Computed values

When Zn₂SiO₄ [P3̄m1] is calculated with LAK, the calculated min. direct gap is 3.289 eV. Experiment gives Zn2SiO4 (willemite, R-3) a band gap of 5.4 eV.
When V2Ga5 [P4/mbm] is calculated with r2SCAN, the C_abs/V of a small sphere in water (400–700 nm) is 10 μm²/μm³ and the C_abs/V of a small sphere in water (700–1350 nm) is 2.6 μm²/μm³.
We ran r²SCAN+U+rVV10 on AgMnBrCl₆ [C2] and found that its volume per atom is 29 Å^3/atom.
When a (110) slab of Ir₂ZnAl [Fm3̄m] (film thickness 10.6 Å) is calculated with r2SCAN, the ⟨dNN⟩ is 2.561 Å, the film thickness measured between the outermost atomic centers is 8.871 Å and the minimum distance between any two atoms is 2.517 Å.
We ran HSE06 on MgB₂GeO₆ [R3̄] and found that its CBM effective mass is 1.02 m_0.
When Ag3Sc3ZrTe8 [R-3m] is calculated with r²SCAN+rVV10, the Vzz at the Ag nucleus is 0.56 ×10²¹ V/m², the asymmetry parameter η of the Ag EFG tensor is 0.95, the Vzz at the Sc nucleus is -0.68 ×10²¹ V/m², the asymmetry parameter η of the Sc EFG tensor is 0.03, the absolute value of the nuclear quadrupole coupling constant of scandium is 3.60 MHz and the max. NQR freq. (Sc) is 0.772 MHz.
When a (131) slab of Sc₆SeS₅ [C2/m] (Sc termination above Sc₄SeS₅) is calculated with r2SCAN, the vacuum work function is 2.7 eV.
We ran r2SCAN on KPb₂NpO₆ [C2/m] and found that its Vzz at the K nucleus is -3.54 ×10²¹ V/m², its asymmetry parameter η of the K EFG tensor is 0.38, its absolute value of the nuclear quadrupole coupling constant of potassium is 5.16 MHz, its max. NQR freq. (K) is 2.64 MHz, its Vzz at the Pb nucleus is 15.5 ×10²¹ V/m² and its asymmetry parameter η of the Pb EFG tensor is 0.95.
We ran r²SCAN+rVV10 on C₁₆H₁₁BrO₂ [P1̄] and found that its formation energy relative to the convex hull is 206 meV/atom, its E_coh per atom is 5.31 eV atom⁻¹ and its mass density is 1.73 g/cc.
When NaAuSiH6 [P1] is calculated with r²SCAN+rVV10, the heat of formation is 0.0 eV atom⁻¹.
We ran r²SCAN+rVV10 on fcc Cu (111)/marcasite-type CuSe₂ (101), lattice match 3 and found that its W_sep is 1.50 J/m², its shortest interatomic distance across the interface is 2.32 Å and its contact potential difference Φ(Cu) − Φ(CuSe₂) is -0.194 eV.
We ran r²SCAN+rVV10 on MnPSe3 [C2/m] and found that its upper limit of the phonon spectrum is 487 1/cm, its average phonon frequency ⟨ω⟩ is 185 1/cm, its Debye temperature θD from the average phonon frequency is 356 K, its widest phononic band gap is 126 1/cm, its energy of zero-point lattice vibrations is 34.5 meV/atom and its heat capacity per unit mass at constant volume and 298 K is 0.353 J/(g K).
We ran PBEsol on VSn [P2₁3] and found that its Poisson's ratio (Voigt–Reuss–Hill average) is 0.370, its longitudinal wave velocity of the polycrystalline aggregate is 4.793 km s⁻¹, its transverse sound velocity vt of the polycrystalline aggregate is 2.176 km s⁻¹ and its Debye temperature (elastic) is 282.3 K.
We ran r²SCAN+U on BaSrNiWO₆ [F4̄3m] and found that its formation energy relative to the convex hull is 11 meV/atom and its mass density is 7.32 g/cc.
When CBrN [Pmmn] (-0.8% equibiaxial strain in (010)) is calculated with r²SCAN+D3(BJ), the strain-induced change in total energy is 0.347 meV/atom and the direction-averaged in-plane stress σip (positive for tension) is -0.330 GPa.
When Rb₆CaI₈ [R3̄] is calculated with r²SCAN+rVV10, the average Rb vibrational frequency ωav is 67 1/cm, the average Ca vibrational frequency ωav is 158 1/cm and the average I vibrational frequency ωav is 60 1/cm.
When HfZr2O [Pnna] is calculated with r2SCAN, the plasma energy ħω_p is 2.86 eV, the root-mean-square Fermi velocity is 3.68 ×10⁵ m/s, the product of electrical resistivity ρ and carrier mean free path λ is 22.8 ×10⁻¹⁶ Ω m², the ħω_p,min is 1.46 eV, the plasma frequency along the direction where it is highest is 4.29 eV and the product of bulk resistivity and mean free path (ρ0λ) along the optimal axis is 10.6 ×10⁻¹⁶ Ω m².
We ran r2SCAN on Mg6IrPt5 [Cmmm] and found that its per-atom electron population of the occupied Ir(5d) states is 8.6, its band center ε_5d − EF of occupied Ir states is -2.06 eV, its per-atom electron population of the occupied Pt(5d) states is 9.4 and its band center ε_5d − EF of occupied Pt states is -3.23 eV.
We ran r2SCAN on Ca₂Pd₃AgGe₄ [P4̄m2] and found that its per-atom electron population of the occupied Pd(4d) states is 9.3, its band center ε_4d − EF of occupied Pd states is -3.65 eV, its per-atom electron population of the occupied Ag(4d) states is 9.7, its band center ε_4d − EF of occupied Ag states is -5.49 eV, its per-atom electron population of the occupied Ge(4s) states is 1.6 and its band center ε_4s − EF of occupied Ge states is -8.73 eV.
When ordered ZnTe₀.₅S₀.₅ [P4̄m2] is calculated with HSE06 + spin-orbit coupling, the intrinsic Seebeck coefficient along the a axis at 900 K is -344 μV K⁻¹ and the undoped c-axis Seebeck coefficient at 900 K is -703 μV K⁻¹.
When Cs₂CoF₄ [I4/mmm] is calculated with r²SCAN+U, the mean Cs Bader volume is 33.0 Å³, the mean Co Bader volume is 9.3 Å³ and the mean F Bader volume is 14.2 Å³.
We ran r2SCAN on Ca₂LuSe₃ [P3̄m1] and found that its imaginary part of the dielectric constant due to interband transitions at 3 eV is 0.61 and its imaginary part of the dielectric constant due to interband transitions at 5 eV is 6.3.
We ran r2SCAN on Mg3RhSn3 [P63/mmc] (remark: metallic, and in good metals electrons carry most of the heat) and found that its B/G ratio is 2.34, its speed of sound (longitudinal) is 3.98 km s⁻¹, its shear sound velocity is 2.08 km s⁻¹, its average sound velocity is 2.33 km s⁻¹, its Debye temperature is 250 K and its κL,min is 0.59 W m⁻¹ K⁻¹.
When BaHfS3 [P4/mbm] is calculated with r2SCAN, the formation energy relative to the convex hull is 11 meV/atom, the E_coh per atom is 5.58 eV atom⁻¹, the mass density is 5.54 g/cc and the E_form (SOC) is -2.127 eV atom⁻¹.
We ran r²SCAN with HSE06 band edges on the NbO/InGaP₂ (001) contact (remark: this method failed its lab check) and found that its φBn is 1.07 eV and its φBp is 0.67 eV.
We ran r2SCAN on Ra₂Mg₁₆Ga [R3m] and found that its volume per atom is 27 Å^3/atom.
When SrCu₂Ga [P6₃/mmc] is calculated with r2SCAN, the 4d-projected local density of states at the Fermi level per eV per strontium atom is 0.44, the 3d-projected local density of states at the Fermi level per eV per copper atom is 0.11, the 4s-projected local density of states at the Fermi level per eV per gallium atom is 0.037 and the 4p-projected local density of states at the Fermi level per eV per gallium atom is 0.62.
We ran r2SCAN on MgHfIrCu [F4̄3m] and found that its volume per atom is 16 Å^3/atom.
We ran r²SCANh on beta-GaS [P6₃/mmc] and found that its heat of formation is -0.8 eV atom⁻¹. Experiment gives it a formation enthalpy of -50 kcal/mol (298 K).
We ran HSE06 on the tin-lithium pair (Sn_In–Li_Zn) in InGaZnO₄ [P2/m] (ordered alloy) and found that its magnetic moment (q = +2) is 2 Bohr magnetons, its magnetic moment (q = +1) is 1 Bohr magnetons and its magnetic moment (q = 0) is 0 Bohr magnetons.
When Ti₅Mn₄Au [P4/mmm] is calculated with r2SCAN, the magnetization is 0.18 T and the spin polarization ratio at the Fermi level is -34 %.
When holes in BaH2 [Pnma] is calculated with r²SCAN + spin-orbit coupling, the Seebeck coefficient S at T = 600 K and doping concentration 1e+18 cm⁻³ is 689 μV K⁻¹, the Seebeck coefficient S at T = 600 K and doping concentration 1e+19 cm⁻³ is 491 μV K⁻¹, the Seebeck coefficient S at T = 600 K and doping concentration 1e+20 cm⁻³ is 294 μV K⁻¹ and the Seebeck coefficient S at T = 600 K and doping concentration 1e+21 cm⁻³ is 113 μV K⁻¹.